Simulation summary

[r2SCAN] Rb₂ZrBr₅Cl [I4mm]: unit cell volume = 609.8 Å³, number of atoms in the cell = 18
[PET-OMat-S+D3(BJ) (machine-learned potential)] CuBiSCl₂ [Cmcm]: unit cell volume (20 atoms) = 423.1 Å³
[PET-OMat-S (machine-learned potential)] RuCoNiSi₆ [I4mm]: unit cell volume = 248.1 Å³, number of formula units Z = 2
[PET-OMat-S (machine-learned potential)] WGeSi [Cmmm]: unit cell volume = 174.3 Å³, number of formula units Z = 4
[PBEsol] HfZr2TiO8 [C2/m]: unit cell volume = 288.6 Å³, number of atoms in the cell = 24
[r2SCAN] Ti₃Cu [Pm3̄n]: unit cell volume (8 atoms) = 123.4 Å³
[SevenNet-0 (machine-learned potential)] HfGe₂ [P6₂22]: unit cell volume (9 atoms) = 160.0 Å³, volume per atom = 17.78 Å³
[r2SCAN+rVV10] Rb₂PtAs₂S₆ [P3̄]: unit cell volume (Z = 1) = 272.1 Å³
[PBE] β-cristobalite-type GeO₂ [I4̄2d]: unit cell volume = 198.6 Å³, number of formula units Z = 4
[PET-OMat-S (machine-learned potential)] In2GaAl2As5 [R3m]: unit cell volume (hexagonal axes) = 778.3 Å³, number of formula units Z = 3, volume per atom = 25.94 Å³
[r2SCAN] Mo [Fm3̄m]: unit cell volume (4 atoms) = 63.66 Å³, volume per atom = 15.92 Å³
[r2SCAN+rVV10] Sr₅Sb₂As [Pnma]: unit cell volume = 1109 Å³, number of formula units Z = 4
[SevenNet-l3i5 (machine-learned potential)] Ba₂SrHf₃O₉ [Cmmm]: unit cell volume = 438.8 Å³, number of formula units Z = 2, volume per atom = 14.63 Å³
[r2SCAN+rVV10] K₄Os₂TaNbO₁₂ [I4₁/amd]: unit cell volume = 972.8 Å³, number of formula units Z = 4
[LDA] FrNa₂AsS₄ [I4̄2m]: unit cell volume (16 atoms) = 432.0 Å³
[LDA] PtNiGeSi [Pmn2₁]: unit cell volume (Z = 2) = 110.9 Å³
[SevenNet-l3i5 (machine-learned potential)] CuSnSb₂ [I4̄2d]: unit cell volume (16 atoms) = 478.6 Å³, volume per atom = 29.91 Å³
[r2SCAN+rVV10] Bi₁₀MnTe₇ [C2/m]: unit cell volume (72 atoms) = 2437 Å³
[PBEsol] PdSn₄ [Ccce]: unit cell volume = 471.0 Å³, number of formula units Z = 4
[vdW-DF-cx] BaZnSnS₄ [I4̄]: unit cell volume (Z = 2) = 373.9 Å³
[SevenNet-l3i5 (machine-learned potential)] Zr₂PdSi₂ [P4/mbm]: unit cell volume = 171.7 Å³, number of atoms in the cell = 10, volume per atom = 17.17 Å³
[r2SCAN] Cs₂KCr₃F₁₂ [R3̄m]: unit cell volume (hexagonal axes) = 882.4 Å³, number of formula units Z = 3
[r2SCAN] Ca₂LaYGa₂O₈ [P2₁/m]: unit cell volume = 413.3 Å³, number of formula units Z = 2
[HSE06] Ba₂LaBiO₆ [Fm3̄m]: unit cell volume (Z = 4) = 684.8 Å³
[r2SCAN+D4] NbBr₅ [P1̄]: unit cell volume = 381.1 Å³, number of atoms in the cell = 12
[HSE06] IrSi [P21/c]: unit cell volume = 108.7 Å³, number of atoms in the cell = 8
[r2SCAN] Pt₅AgAs [P4/mmm]: unit cell volume = 113.2 Å³, number of formula units Z = 1
[rVV10] C₂N₂O₃ [Pnma]: unit cell volume (28 atoms) = 384.8 Å³
[PET-MAD-S 1.6 (machine-learned potential)] WMoSi₄ [C2/m]: unit cell volume = 159.6 Å³, number of formula units Z = 2
[MACE-MPA-0 (machine-learned potential)] Cu₄Zn₂Al [I4/mmm]: unit cell volume (14 atoms) = 198.2 Å³
[r2SCAN+rVV10] SiAs2S5 [P212121]: unit cell volume (32 atoms) = 849.3 Å³
[r2SCAN+SOC] Ta2NbWAg2 [Cmmm]: unit cell volume = 210.4 Å³, number of atoms in the cell = 12